First-principles data

Task: estimate the r²SCAN+rVV10 with HSE06 band edges result for P63/mmc MnTe(0001) contacted by P63/mmc Nb2AlC(0001) (remark: this method failed a lab check: a barrier's change between two metals on one substrate).
Answer: electron barrier 1.09 eV and hole barrier -0.0233 eV

Task: estimate the r²SCAN+rVV10 with HSE06 band edges result for Fm-3m Na2Te(110) contacted by P42/mnm MoO2(101) (remark: this method failed a lab check: a barrier's change between two metals on one substrate).
Answer: electron barrier 0.82 eV and hole barrier 1.90 eV

Q: What does r²SCAN+rVV10 with HSE06 band edges give for Cmcm TiSi2(021) on Fm-3m CdF2(110) (remark: this method failed a lab check: a barrier's change between two metals on one substrate)?
A: The electron barrier is 0.473 eV and the hole barrier is 4.75 eV.

Q: What does r²SCAN+rVV10 with HSE06 band edges give for Pnma GdScO3(100) contacted by Pm-3m FeCo(110), coincidence cell 2 (remark: this method failed a lab check: a barrier's change between two metals on one substrate; 4f levels left out)?
A: The electron barrier is 2.22 eV and the hole barrier is 4.06 eV.

Task: estimate the r²SCAN+rVV10 with HSE06 band edges result for Im-3m Na(110) on P-4m2 AlInP2(100) [zincblende (110)] (remark: this method failed a lab check: a barrier's change between two metals on one substrate).
Answer: electron barrier 0.931 eV and hole barrier 1.26 eV

Task: estimate the r²SCAN+rVV10 with HSE06 band edges result for Fm-3m Co2FeAl(111) on C2/m As2Te3(100) (remark: this method failed a lab check: a barrier's change between two metals on one substrate).
Answer: electron barrier 0.27 eV and hole barrier 0.39 eV

Task: estimate the r²SCAN with HSE06 band edges result for TiNi2Ga on AlP(001) (remark: this method failed its lab check).
Answer: electron barrier 0.44 eV and hole barrier 1.82 eV

Q: What does r²SCAN with HSE06 band edges give for ScIr/6H-SiC(000-1) (remark: this method failed its lab check)?
A: The electron barrier is 1.62 eV and the hole barrier is 1.29 eV.

Q: What does r²SCAN+rVV10 with HSE06 band edges give for Fe(110) on LiTaO3(10−10) (lithium niobate type)?
A: The electron barrier is 1.11 eV.

Q: What does r²SCAN with HSE06 band edges give for ScGa2/Ge(001) (remark: this method failed its lab check)?
A: The electron barrier is 0.25 eV and the hole barrier is 0.40 eV.

Q: What does r²SCAN with HSE06 band edges give for VNi2 on diamond(110) (remark: this method failed its lab check)?
A: The electron barrier is 4.11 eV and the hole barrier is 1.18 eV.

Q: What does r²SCAN+rVV10 with HSE06 band edges give for Fm-3m TiN(100) on Pnma YCuS2(100) (remark: this method failed a lab check: a barrier's change between two metals on one substrate)?
A: The electron barrier is 0.688 eV and the hole barrier is 1.96 eV.

Q: What does r²SCAN with HSE06 band edges give for ScRe2 on GaN(10-10) (remark: this method failed its lab check)?
A: The electron barrier is 1.12 eV and the hole barrier is 2.04 eV.

Q: What does r²SCAN+rVV10 with HSE06 band edges give for Pd(001) on Y2Si2O7(111) (thortveitite type)?
A: The electron barrier is 3.22 eV.

Q: What does r²SCAN+rVV10 with HSE06 band edges give for P63/mmc Al5C3N(0001) contacted by Fm-3m VN(100) (remark: this method failed a lab check: a barrier's change between two metals on one substrate)?
A: The electron barrier is 0.869 eV and the hole barrier is 1.43 eV.

Q: What does r²SCAN with HSE06 band edges give for Zr5Ge3/GaN(000-1) (remark: this method failed its lab check)?
A: The electron barrier is 0.80 eV and the hole barrier is 2.36 eV.

Task: estimate the r²SCAN+rVV10 with HSE06 band edges result for Pm-3m VIr3(111) on P-3m1 PtS2(0001) (remark: this method failed a lab check: a barrier's change between two metals on one substrate).
Answer: electron barrier 0.64 eV and hole barrier 0.56 eV

Task: estimate the r²SCAN+rVV10 with HSE06 band edges result for P63/mmc RhTe(10-10) on F-43m ScPdSb(110) (remark: this method failed a lab check: a barrier's change between two metals on one substrate).
Answer: electron barrier 0.53 eV and hole barrier -0.13 eV

Task: estimate the r²SCAN+rVV10 with HSE06 band edges result for 1L WSSe (Se side down) supported on Ti(10-10) (remark: this method failed a lab check: a barrier's change between two contacts, against spectra).
Answer: electron barrier 0.858 eV and hole barrier 1.072 eV

Q: What does r²SCAN with HSE06 band edges give for ScAu/H-terminated diamond(110) (remark: this method failed its lab check)?
A: The electron barrier is 4.72 eV and the hole barrier is 0.58 eV.

Task: estimate the r²SCAN with HSE06 band edges result for NiSi/diamond(001) (remark: this method failed its lab check).
Answer: electron barrier 4.56 eV and hole barrier 0.74 eV

Q: What does r²SCAN with hybrid band edges give for a-La0.8Si0.2O1.6 on a 1L WS2 substrate (remark: a learned potential made the glass; this method failed its lab check)?
A: The electron barrier is 3.402 eV and the hole barrier is 0.341 eV.

Task: estimate the r²SCAN+rVV10 with HSE06 band edges result for I-42d AgGaTe2(110) contacted by Fm-3m TiN(100) (remark: this method failed a lab check: a barrier's change between two metals on one substrate).
Answer: electron barrier 0.915 eV and hole barrier 0.143 eV

Task: estimate the r²SCAN+rVV10 with HSE06 band edges result for Fm-3m MgSe(100) contacted by P4/mmm CoPt(001) (remark: this method failed a lab check: a barrier's change between two metals on one substrate).
Answer: electron barrier -0.17 eV and hole barrier 2.71 eV